Simulation summary

Formula; Space group; Method; Width of hyperbolic range [eV]; Mean interband ε2 from 800 to 2500 nm
Sr₂Mg₂Zn₃; C2/m; DFT-r2SCAN; 0.00; 43
Zr₃PdC; Cmcm; DFT-r2SCAN; 0.00; 39
Ca₂Al₇; R3̄m; DFT-r2SCAN; 0.00; 61
ordered ScMg₁.₅Zn₁.₅; R3m; DFT-r2SCAN; 0.00; 27
Cu₃Zn₂; R3̄m; DFT-r2SCAN; 0.00; 17
Nb₂MoRu; P4/mmm; DFT-r2SCAN; 0.00; 42
Mg₇Al₁₀; R3̄m; DFT-r2SCAN; 0.00; 86
BaPt₂Zn; R3̄m; DFT-r2SCAN; 0.00; 14